compound; theory; interfacial energy per unit area (γ_int) [J m-2]
Zr2Ga/SiGe(110) Schottky contact; DFT-r2SCAN; -0.22